Simulation summary

r2SCAN run on monoclinic BaPt2Pb2 (P2_1/m, monoclinic) finished: volume of the unit cell (10 atoms) = 261.0 Å³, volume per atom = 26.10 Å³
PBEsol run on tetragonal ZrWTe8 (P422, tetragonal) finished: unit cell volume = 289.2 Å³, number of formula units Z = 1, volume per atom = 28.92 Å³